First-principles data

* orthorhombic Cu₂CdSiTe₂Se₂ (No. 42), T = 300 K: r²SCAN+rVV10 median free path (heat carriers) 99 nm, median speed (heat carriers) 1.9 km/s, median lifetime (heat carriers) 43 ps
* monoclinic Pb₂HgS₂I₂ (No. 12), neutral lead vacancy defect (v_Pb), 35-atom supercell: HSE06 theoretical widest gap near the Fermi level 2.285 eV, theoretical gap between filled and empty levels 0.000 eV, net spin moment of the cell 2 μB, largest spin moment on one atom 0.428 μB
* monoclinic PrNd₂Pm₃N₆ (No. 12): r²SCAN mean electron mass 0.12 m_e
* Bi2Sn2Te5 (P-3m1), electrons: HSE06 with spin–orbit coupling Seebeck coefficient at 600 K (doping 1e+18 per cm³) 106 μV/K, Seebeck coefficient at 600 K (doping 1e+19 per cm³) 85 μV/K, Seebeck coefficient at 600 K (doping 1e+20 per cm³) -50 μV/K
* NaRhF5 (C2/c): r²SCAN net moment 0.0 μB/atom
* Pt2Si (P31m), Fe substituting for Si (9-fold site), 1 in 9: r²SCAN substitution energy 1.9 eV
* trigonal Pt₂Al₃ (No. 164): PBEsol with spin–orbit coupling resistivity at 300 K (a) 5.8 μΩ cm, resistivity at 300 K (c) 12 μΩ cm
* NaAg5F6 (C2/m): r²SCAN energy above hull 14 meV/atom, cohesive energy 3.17 eV/atom, density 6.63 g/cm³
* cubic SrPt₄Sn₁₂ (No. 204): r²SCAN states at Fermi level with spin-orbit coupling 0.47 per eV per atom
* rorisite (CaClF) (No. 129): r²SCAN (remark: without LO-TO splitting) top optical phonon 349 cm-1
* monoclinic Y₄RuAu (No. 15): r²SCAN reflectance (450 nm) 45 %, reflectance (550 nm) 48 %, reflectance (633 nm) 49 %, reflectance (650 nm) 50 %
* tetragonal Ba₂AgCuTe₂F₂ (No. 115), under an applied pressure of 2 GPa: PBEsol lowest optical phonon at the zone centre (negative if imaginary) 10.57 cm⁻¹
* Au₀.₄₉₂Pt₀.₅₀₈ (No. 225), random-alloy phase: r²SCAN mixing energy 46.8 meV/atom, interaction parameter 0.187 eV per shared site, density 19.94 g/cm³, volume above Vegard's law -0.3 %
* tetragonal Zr₂Sb (No. 139): r²SCAN volume 23 Å³/atom
* monoclinic CrV₂O₆ (No. 5): r²SCAN+U electrons per atom (filled shells, Cr 3d) 4.0, band centre from the valence band top (filled shells, Cr 3d) -2.94 eV, electrons per atom (filled shells, V 3d) 2.9, band centre from the valence band top (filled shells, V 3d) -4.37 eV, electrons per atom (filled shells, O 2p) 4.8, band centre from the valence band top (filled shells, O 2p) -4.04 eV
* orthorhombic SrAmO₄ (No. 57): r²SCAN energy above hull 26 meV/atom, cohesive energy 5.19 eV/atom, density 7.52 g/cm³, formation energy with spin-orbit coupling -2.754 eV/atom
* monoclinic K₂Na₂P₂S₆ (No. 12): r²SCAN+rVV10 distance to the next valence band 0.22 eV
* CuBrCl3 (P-1): r²SCAN+rVV10 quadrupole coupling size (Br) 676 MHz, highest NQR line (Br) 342 MHz
* orthorhombic BiCrMoO₆ (No. 33), double counting: following, bands: r2scan, kelvin: 600, wavelength: 633: r²SCAN+DMFT at 600 K with no U on the anions, paramagnetic, at long wavelengths long-wave refractive index by DMFT 2.80
* hexagonal NbIrZn (No. 189): r²SCAN elastic constant (C11) 364 GPa, elastic constant (C12) 186 GPa, elastic constant (C13) 152 GPa, elastic constant (C33) 297 GPa, elastic constant (C44) 60.0 GPa
* monoclinic Sr₃Rh₂Sn₄ (No. 12): r²SCAN bulk modulus 53 GPa
* ScHfNi4Al2 (P-6m2): HSE06 bulk modulus 143 GPa
* trigonal Na₂Ta₂SeS₃ (No. 156): r²SCAN shifted to the HSE06 gap theoretical onset above band gap 0.81 eV, onset of direct absorption at 10 per μm 1.91 eV, direct absorption at 589 nm 22 per μm, efficiency of an ideal solar cell 0.5 μm thick by direct absorption 12.4 %
* tetragonal Zn₂SiS₄ (No. 121): r²SCAN nearest neighbours (Si–S) 2.13 Å, nearest neighbours (Zn–S) 2.34 Å
* In5GaP5Sb (Pmm2), neutral P vacancy (site 4 of 5), 24-atom cell: MS1 (remark: doubtful) net spin moment of the cell 0.481 μB, largest spin moment on one atom 0.064 μB
* tetragonal YNbRu₂ (No. 123): r²SCAN states at the Fermi level per eV per atom of its element (Y 4d) 0.24, states at the Fermi level per eV per atom of its element (Nb 4d) 0.39, states at the Fermi level per eV per atom of its element (Ru 4d) 0.42
* hexagonal Sc₄AlN₂S (No. 187): r²SCAN mean Bader basin volume (Sc) 10.3 Å³, mean Bader basin volume (Al) 29.6 Å³, mean Bader basin volume (N) 15.0 Å³, mean Bader basin volume (S) 21.7 Å³
* Cu2InSe2S (Cc): r²SCAN elastic constant (C46) -8.0 GPa
* trigonal Ca(SH)₂ (No. 164): diffusion Monte Carlo on cohesion (with LDA's fixed nodes) cohesive energy by diffusion Monte Carlo 3.55 eV per atom
* monoclinic AgSnO(PO₄) (No. 15), interstitial oxygen (Oᵢ): r²SCAN with HSE06 band edges (remark: further charges may be stable) zero phonon line (hole capture at charge -2) 2.16 eV, relaxation energy (hole capture at charge -2) 0.91 eV, mean phonon energy (hole capture at charge -2) 25 meV, lower bound on the Huang Rhys factor (hole capture at charge -2) 36.3, classical barrier to nonradiative capture (hole capture at charge -2) 0.43 eV, emission peak if radiative (hole capture at charge -2) 1.25 eV
* trigonal SrBePH (No. 156): PBEsol lowest optical phonon at the zone centre (negative if imaginary) 195.2 cm⁻¹
* tetragonal Hf₂SnO₂ (No. 139): r²SCAN bulk modulus 154 GPa